First-principles data

compound; functional; remark; inverse interfacial capacitance density including ionic relaxation [m²/F]; ΔEOT in the static (relaxed-ion) limit [Å]
Fd-3m MgAl2O4(110) on Im-3m W(110); r2SCAN+rVV10; "an idealized interface; this method failed its lab check"; -1.2; -0.4
t-HfO2 (001) (distorted by relaxation) on a Mo (100) substrate; r2SCAN+rVV10; "an idealized interface; this method failed its lab check"; 0.2; 0.1
I41/amd HfSiO4(110) on Fm-3m TiN(100); r2SCAN+rVV10; "an idealized interface; this method failed its lab check"; 0.0; 0.0